SnS, doped with 10^18.85 cm⁻³ Na, grown at 300 °C with anion share 1 and 10^−2.5 bar of hydrogen, annealed at 275 °C was studied in VASP (PBEsol with hybrid band edges) (remark: hydrogen from H2 or its compound with the anion, whichever gives it the lower chemical potential), where its log₁₀(p/cm⁻³) equals 18.86, its solid solubility as log10(atoms/cm³) equals 19.70 and its supersaturation in energy terms equals -0.212 eV.
YGaN2 (space group P-4m2) (-1% biaxial strain in the (001) plane) was studied in PBEsol, where its elastic modulus C13 equals 121.7 GPa, its elastic modulus C33 equals 189.8 GPa, its elastic modulus C44 equals 20.67 GPa, its E_strain equals 1.351 meV per atom, its mean in-plane stress σ∥ (positive = tensile) equals -1.387 GPa and its Poisson's ratio νH in the Hill approximation equals 0.401.
cubic AlTa₃C (space group #221) was studied in rev-vdW-DF2, where its lowest Γ-point phonon frequency excluding acoustic modes (imaginary reported as negative) equals 128.6 cm-1.
Within r2SCAN+rVV10 with independent particles and HSE06's gap, where absorption reaches 1 per μm, K2AsP2 (space group Fmmm) is found to have an E(α = 1 μm⁻¹) of 1.35 eV.
Experimentally, GaN (P63mc) has a = 3.19, c = 5.18 Å (2H) and a density of 6.1 g/cm³ (298 K). α-GaN was studied in PBE, where its length of lattice vector a equals 3.219 Å, its lattice parameter c equals 5.244 Å, its D_calc equals 5.909 g/cm³, its average distance from each atom to its closest neighbor equals 1.968 Å and its average bond length from Ga to its 4 closest atoms equals 1.970 Å.
B3 ZnO (-1% biaxial strain in the (001) plane) was studied in Tersoff (force field), where its E_strain equals 1.393 meV per atom and its mean in-plane stress σ∥ (positive = tensile) equals -1.986 GPa.
weissbergite (TlSbS2) (space group P-1) was studied in HSE06+D3, where its net magnetic moment μ equals 0.00 Bohr magnetons per atom.
Within LDA, a two-dimensional crystal of rhombohedral GeSb₂Se₂Te₂ (space group #160) (2 layers) is found to have a cleavage energy of 0.45 J m⁻².
Within PBEsol, MgCdS2 (space group P-4m2) is found to have a lowest Γ-point phonon frequency excluding acoustic modes (imaginary reported as negative) of 79.48 cm-1, an orientation-averaged phonon thermal conductivity at 300 K of 10.89 W/(m·K), a phonon thermal conductivity κph in the plane normal to c at 300 K of 11.92 W/(m·K), a c-axis phonon thermal conductivity κph at T = 300 K of 8.841 W/(m·K) and an isotopically pure lattice thermal conductivity κ_pure at 300 K, averaged over x, y and z of 11.21 W/(m·K).
When Al2O3 (phase not stated) is measured, the cohesive energy is 3060 kJ/mol (enthalpy of atomization). Within AFQMC on cohesion (with the RPA's size correction), theta-Al₂O₃ is found to have an auxiliary-field QMC cohesive energy E_coh of 6.42 eV/atom and a fraction of the cohesive energy due to electron correlation of 29 %.
The (201) surface of Sc2Ni2In (space group P4/mbm) was studied in PET-MAD (on structures that it relaxed, not DFT), where its energy barrier for dissociating gaseous N₂ on the surface from a machine learning force field (MLFF), with structures optimised by the same model equals 0.00 eV and its energy barrier for N₂(ads) dissociation from a machine learning force field (MLFF), with structures optimised by the same model equals 0.91 eV.
orthorhombic TiZr₂Pb₃O₉ (space group #38) (-4.5% biaxial strain in the (100) plane, other dimensions held) was studied in r2SCAN+rVV10, where its E_strain equals 64.78 meV per atom and its mean in-plane stress σ∥ (positive = tensile) equals -18.81 GPa.
Within r²SCAN, monoclinic Mn₂Y₂C₃ (space group #12) is found to have a max. atomic moment of 1.73 μ_B, a saturation magnetization of 0.00 T, a Fermi-level spin polarization magnitude of 0.0 % and a FM stabilisation energy against the most favourable competing order of -120 meV per magnetic atom.
tetragonal AlPO₄ (space group #82) (at 8 GPa) was studied in PBEsol, where its lowest Γ-point phonon frequency excluding acoustic modes (imaginary reported as negative) equals 192.4 cm-1, its orientation-averaged phonon thermal conductivity at 300 K equals 12.55 W/(m·K), its phonon thermal conductivity κph in the plane normal to c at 300 K equals 11.62 W/(m·K), its c-axis phonon thermal conductivity κph at T = 300 K equals 14.40 W/(m·K) and its isotopically pure lattice thermal conductivity κ_pure at 300 K, averaged over x, y and z equals 12.56 W/(m·K).
Within GW (G₀W₀@PBEsol), antifluorite Li2Se (space group Fm-3m) (at 6 GPa) is found to have a calculated minimum direct energy gap of 5.582 eV.
rhombohedral CuAgCl₂ (space group #160) was studied in PBEsol with ACBN0's U's, where its ⟨U_p⟩ (ACBN0, most electronegative anion) equals 2.8 eV.